{"formula": "Rh2Cu3Ni3", "sg": "Pmmm", "case": "1 + 1 superlattice", "xc": "PBEsol+DMFT", "γ [mJ/(mol K²)]": 43.264}
{"formula": "D019 TiCo3", "xc": "PBEsol+DMFT", "γ [mJ/(mol K²)]": 23.988}
{"formula": "Al1 Ga3 Nb1 Zr1", "sg": "R3m", "xc": "PBEsol+DMFT", "γ [mJ/(mol K²)]": 4.362}
{"formula": "Cr8BC3", "sg": "C2", "xc": "PBEsol+DMFT", "γ [mJ/(mol K²)]": 27.70}